{"compound": "WP2 on β-Ga2O3(100)", "method": "r2SCAN", "energy per unit interface area [J m⁻²]": 2.21}
{"compound": "Bi on ZnSe(110)", "method": "r2SCAN", "energy per unit interface area [J m⁻²]": 0.57}
{"compound": "Tl on InP(001)", "method": "r2SCAN", "energy per unit interface area [J m⁻²]": 0.750}
{"compound": "CoSi2 on Cd2SeTe(110)", "method": "r2SCAN", "energy per unit interface area [J m⁻²]": 1.53}
{"compound": "PtSn4 on 6H-SiC(0001)", "method": "r2SCAN", "energy per unit interface area [J m⁻²]": 1.64}
{"compound": "C49-TiSi2 on Si(110), with segregated B", "method": "r2SCAN", "energy per unit interface area [J m⁻²]": 1.32}
{"compound": "Sc/Si(100) contact", "method": "r2SCAN", "energy per unit interface area [J m⁻²]": -2.00}
{"compound": "Cr3Si/AlN(0001) contact", "method": "r2SCAN", "energy per unit interface area [J m⁻²]": 3.07}
{"compound": "Ti2Pd on Si(111)", "method": "r2SCAN", "energy per unit interface area [J m⁻²]": 0.05}
{"compound": "Mo3Ge/diamond(100) contact", "method": "r2SCAN", "energy per unit interface area [J m⁻²]": 4.32}
{"compound": "HfH2/c-BN(001) contact", "method": "r2SCAN", "energy per unit interface area [J m⁻²]": 2.92}
{"compound": "Ti4P3/ZnO(10-10) contact", "method": "r2SCAN", "energy per unit interface area [J m⁻²]": -0.12}